When Bi6HfO8(PO4)2 [C2] is calculated with r2SCAN, the conduction-band Fröhlich electron–phonon coupling constant is 2.66, the polaron binding energy E_pol (electron) is 129 meV, the polaron effective mass m*p (electron) is 1.0 m_e and the mean energy of the longitudinal polar phonons is 47 meV. When InPSe3S [P1] is calculated with r2SCAN+rVV10 and r2SCAN, the conduction-band Fröhlich electron–phonon coupling constant is 1.38, the polaron binding energy E_pol (electron) is 30 meV, the polaron effective mass m*p (electron) is 1.2 m_e, the Fröhlich α (holes) is 1.23, the h⁺ polaron binding energy is 27 meV and the hole polaron effective mass is 0.87 m_e. We ran r2SCAN on Bi3Al5O12 [Ia-3d] and found that its conduction-band Fröhlich electron–phonon coupling constant is 4.74, its polaron binding energy E_pol (electron) is 287 meV, its polaron effective mass m*p (electron) is 7.9 m_e, its Fröhlich α (holes) is 3.63, its h⁺ polaron binding energy is 216 meV and its hole polaron effective mass is 3.0 m_e. We ran r2SCAN on Pd2OCl2 (palladium(II) oxychloride) [I4_1/amd] and found that its conduction-band Fröhlich electron–phonon coupling constant is 0.648, its polaron binding energy E_pol (electron) is 20 meV, its polaron effective mass m*p (electron) is 1.6 m_e, its Fröhlich α (holes) is 0.685, its h⁺ polaron binding energy is 21 meV and its hole polaron effective mass is 1.9 m_e. When Ca2CdAs2 [Cmc2_1] is calculated with r2SCAN+rVV10 and r2SCAN, the conduction-band Fröhlich electron–phonon coupling constant is 0.449, the polaron binding energy E_pol (electron) is 12 meV, the polaron effective mass m*p (electron) is 0.17 m_e, the Fröhlich α (holes) is 0.743, the h⁺ polaron binding energy is 20 meV and the hole polaron effective mass is 0.41 m_e. When Ag2GeSe2S [Cmc21] is calculated with r2SCAN+rVV10 and r2SCAN, the conduction-band Fröhlich electron–phonon coupling constant is 0.283, the polaron binding energy E_pol (electron) is 6.5 meV, the polaron effective mass m*p (electron) is 0.12 m_e, the Fröhlich α (holes) is 0.924, the h⁺ polaron binding energy is 22 meV and the hole polaron effective mass is 1.4 m_e. We ran r2SCAN on NaMg2V3O10 [P-1] and found that its conduction-band Fröhlich electron–phonon coupling constant is 14.8, its Fröhlich α (holes) is 8.36 and its mean energy of the longitudinal polar phonons is 68 meV. When SrMgZnF6 [P-31c] is calculated with r2SCAN, the conduction-band Fröhlich electron–phonon coupling constant is 4.47, the polaron binding energy E_pol (electron) is 214 meV, the polaron effective mass m*p (electron) is 1.7 m_e and the mean energy of the longitudinal polar phonons is 45 meV. When Sb6O5F8 [P1] is calculated with r2SCAN+rVV10 and r2SCAN, the conduction-band Fröhlich electron–phonon coupling constant is 6.92 and the mean energy of the longitudinal polar phonons is 39 meV. We ran r2SCAN+rVV10 and r2SCAN on RbTbSe2 [R-3m] and found that its conduction-band Fröhlich electron–phonon coupling constant is 1.98, its polaron binding energy E_pol (electron) is 48 meV, its polaron effective mass m*p (electron) is 0.77 m_e, its Fröhlich α (holes) is 2.16, its h⁺ polaron binding energy is 52 meV and its hole polaron effective mass is 1.0 m_e. We ran r2SCAN on Cd(OH)2 [Cm] and found that its conduction-band Fröhlich electron–phonon coupling constant is 1.65, its polaron binding energy E_pol (electron) is 92 meV, its polaron effective mass m*p (electron) is 0.45 m_e, its Fröhlich α (holes) is 4.96, its h⁺ polaron binding energy is 293 meV and its mean energy of the longitudinal polar phonons is 55 meV. We ran r2SCAN on orthorhombic sodium perchlorate and found that its conduction-band Fröhlich electron–phonon coupling constant is 3.86, its polaron binding energy E_pol (electron) is 169 meV, its polaron effective mass m*p (electron) is 1.5 m_e and its mean energy of the longitudinal polar phonons is 41 meV. When Rb2LiGaF6 [R-3m] is calculated with r2SCAN, the conduction-band Fröhlich electron–phonon coupling constant is 4.57, the polaron binding energy E_pol (electron) is 213 meV, the polaron effective mass m*p (electron) is 1.9 m_e, the Fröhlich α (holes) is 17.2 and the mean energy of the longitudinal polar phonons is 44 meV. When ordered ZnTe0.5Se0.5 [I-42d] is calculated with r2SCAN+rVV10 and r2SCAN, the conduction-band Fröhlich electron–phonon coupling constant is 0.290, the polaron binding energy E_pol (electron) is 8.3 meV, the polaron effective mass m*p (electron) is 0.12 m_e, the Fröhlich α (holes) is 0.585, the h⁺ polaron binding energy is 17 meV and the mean energy of the longitudinal polar phonons is 28 meV. We ran r2SCAN on Na3Li3In2F12 [Ia-3d] and found that its conduction-band Fröhlich electron–phonon coupling constant is 4.65, its polaron binding energy E_pol (electron) is 242 meV, its polaron effective mass m*p (electron) is 2.2 m_e, its Fröhlich α (holes) is 16.0 and its mean energy of the longitudinal polar phonons is 49 meV. We ran r2SCAN on Sr3InAlO6 [R-3c] and found that its conduction-band Fröhlich electron–phonon coupling constant is 1.82, its polaron binding energy E_pol (electron) is 120 meV, its polaron effective mass m*p (electron) is 0.57 m_e and its mean energy of the longitudinal polar phonons is 64 meV. When K3Y(BO3)2 [Pnnm] is calculated with r2SCAN, the conduction-band Fröhlich electron–phonon coupling constant is 3.28, the polaron binding energy E_pol (electron) is 186 meV, the polaron effective mass m*p (electron) is 1.2 m_e, the Fröhlich α (holes) is 6.85 and the mean energy of the longitudinal polar phonons is 53 meV. When Ba2MgZrS5 [Cmc2_1] is calculated with r2SCAN+rVV10 and r2SCAN, the conduction-band Fröhlich electron–phonon coupling constant is 2.61, the polaron binding energy E_pol (electron) is 79 meV, the polaron effective mass m*p (electron) is 1.3 m_e, the Fröhlich α (holes) is 3.17 and the h⁺ polaron binding energy is 96 meV. When AgCu2NbSe4 [P-42m] is calculated with r2SCAN+rVV10 and r2SCAN, the conduction-band Fröhlich electron–phonon coupling constant is 0.181, the polaron binding energy E_pol (electron) is 4.8 meV, the polaron effective mass m*p (electron) is 1.1 m_e, the Fröhlich α (holes) is 0.149, the h⁺ polaron binding energy is 3.9 meV and the hole polaron effective mass is 0.76 m_e. When LaCuMgTe3 [P21/m] is calculated with r2SCAN+rVV10 and r2SCAN, the conduction-band Fröhlich electron–phonon coupling constant is 0.888, the polaron binding energy E_pol (electron) is 20 meV, the polaron effective mass m*p (electron) is 0.49 m_e, the Fröhlich α (holes) is 1.22, the h⁺ polaron binding energy is 27 meV and the hole polaron effective mass is 0.80 m_e. We ran r2SCAN on CaMg2WN4 [Pmn21] and found that its conduction-band Fröhlich electron–phonon coupling constant is 1.72, its polaron binding energy E_pol (electron) is 131 meV, its polaron effective mass m*p (electron) is 1.7 m_e, its Fröhlich α (holes) is 2.94, its h⁺ polaron binding energy is 226 meV and its mean energy of the longitudinal polar phonons is 74 meV. When PbZr3O4F6 [Fm-3m] is calculated with r2SCAN, the conduction-band Fröhlich electron–phonon coupling constant is 4.26, the polaron binding energy E_pol (electron) is 248 meV, the Fröhlich α (holes) is 3.17, the h⁺ polaron binding energy is 181 meV, the hole polaron effective mass is 1.7 m_e and the mean energy of the longitudinal polar phonons is 55 meV. When ZnAs2 [P21/c] is calculated with r2SCAN, the conduction-band Fröhlich electron–phonon coupling constant is 0.095, the polaron binding energy E_pol (electron) is 2.1 meV, the polaron effective mass m*p (electron) is 0.15 m_e, the Fröhlich α (holes) is 0.157, the h⁺ polaron binding energy is 3.5 meV and the hole polaron effective mass is 0.26 m_e. We ran r2SCAN on Y3O4Br [Cmcm] and found that its conduction-band Fröhlich electron–phonon coupling constant is 2.35, its polaron binding energy E_pol (electron) is 115 meV, its polaron effective mass m*p (electron) is 0.75 m_e, its Fröhlich α (holes) is 4.91, its h⁺ polaron binding energy is 250 meV and its mean energy of the longitudinal polar phonons is 47 meV. We ran r2SCAN on Y7ScO12 [C2/c] and found that its conduction-band Fröhlich electron–phonon coupling constant is 2.06, its polaron binding energy E_pol (electron) is 156 meV, its polaron effective mass m*p (electron) is 0.96 m_e and its mean energy of the longitudinal polar phonons is 74 meV. When Y2GeWO8 [I-4] is calculated with r2SCAN, the conduction-band Fröhlich electron–phonon coupling constant is 5.42, the polaron binding energy E_pol (electron) is 346 meV and the mean energy of the longitudinal polar phonons is 60 meV. We ran r2SCAN+rVV10 and r2SCAN on Cs2SiP2 [Ibam] and found that its conduction-band Fröhlich electron–phonon coupling constant is 1.87, its polaron binding energy E_pol (electron) is 43 meV, its polaron effective mass m*p (electron) is 1.1 m_e, its Fröhlich α (holes) is 2.14, its h⁺ polaron binding energy is 47 meV and its hole polaron effective mass is 1.2 m_e. We ran r2SCAN+rVV10 and r2SCAN on Pb2Fe(CN)6 (lead ferrocyanide) [P-3] and found that its conduction-band Fröhlich electron–phonon coupling constant is 4.89, its polaron binding energy E_pol (electron) is 149 meV and its mean energy of the longitudinal polar phonons is 28 meV. When La2MoO6 [I4_1/acd] is calculated with r2SCAN, the conduction-band Fröhlich electron–phonon coupling constant is 5.88, the Fröhlich α (holes) is 5.54 and the mean energy of the longitudinal polar phonons is 55 meV. We ran r2SCAN on BaAg2GeS4 [I222] and found that its conduction-band Fröhlich electron–phonon coupling constant is 1.15, its polaron binding energy E_pol (electron) is 26 meV, its polaron effective mass m*p (electron) is 0.34 m_e, its Fröhlich α (holes) is 1.50, its h⁺ polaron binding energy is 34 meV and its hole polaron effective mass is 0.63 m_e. When C18H6Ca3O12 [R-3] is calculated with r2SCAN+rVV10 and r2SCAN, the conduction-band Fröhlich electron–phonon coupling constant is 8.09 and the mean energy of the longitudinal polar phonons is 51 meV. We ran r2SCAN+rVV10 and r2SCAN on SiTe (silicon monotelluride) [Cmc2_1] and found that its conduction-band Fröhlich electron–phonon coupling constant is 0.238, its polaron binding energy E_pol (electron) is 3.9 meV, its polaron effective mass m*p (electron) is 0.24 m_e and its mean energy of the longitudinal polar phonons is 15 meV.